Calculated properties

formula & space group & functional & remark & result \\
\hline
Bi$_{4}$CdTe$_{7}$ & #164 & HSE06+D3 & - & conventional cell volume 376.9 Å³; number of atoms in the cell 12; volume per atom 31.41 Å³ \\
Cs$_{2}$SnBrCl$_{3}$I$_{2}$ & #8 & r2SCAN meta-GGA & - & unit cell volume (Z = 4) 1372 Å³ \\
Nb$_{2}$WSiGe & #26 & vdW-DF3-opt1 & - & unit cell volume 156.0 Å³; number of atoms in the cell 10 \\
LiCu3 & Pm-3m & TM & - & conventional cell volume 45.22 Å³; number of formula units Z 1 \\
SrCaBi$_{2}$B$_{2}$S$_{8}$ & #8 & r2SCAN meta-GGA & doubtful: two programs disagree under PBEsol & volume of the conventional unit cell (28 atoms) 689.8 Å³; volume per atom 24.64 Å³ \\
Cu$_{3}$Ag & #12 & r2SCAN meta-GGA & - & unit cell volume (Z = 4) 207.5 Å³ \\
Li$_{2}$MgF$_{4}$ & #65 & r2SCAN+U & - & volume of the unit cell (14 atoms) 141.3 Å³ \\
Cu$_{8}$Ga & #139 & r2SCAN meta-GGA & - & unit cell volume (18 atoms) 211.6 Å³ \\
Ti$_{3}$NbAl$_{6}$Pt$_{6}$ & #25 & r2SCAN meta-GGA & - & unit cell volume (Z = 1) 245.6 Å³ \\
Si$_{2}$Se & #63 & DFT-LDA & - & unit cell volume 261.1 Å³; number of atoms in the cell 12; volume per atom 21.76 Å³ \\
Ti3MoC2N2 & Cmmm & DFT (PBEsol) & - & cell volume 154.3 Å³; number of formula units Z 2 \\
Ba$_{2}$GeTe$_{4}$ & #11 & DFT (PBEsol) & - & unit cell volume (14 atoms) 511.3 Å³ \\
CuBSeS & #9 & r2SCANh & - & unit cell volume (16 atoms) 246.4 Å³ \\
ZnIn2SnN4 & I-4 & r2SCAN meta-GGA & - & unit cell volume (Z = 2) 232.2 Å³ \\
LuAgSSe & #166 & HSE06 hybrid DFT & - & conventional cell volume (hexagonal axes) 544.1 Å³; number of formula units Z 6 \\
WPtAg & P2/m & r2SCAN meta-GGA & - & volume of the conventional unit cell (Z = 4) 190.9 Å³ \\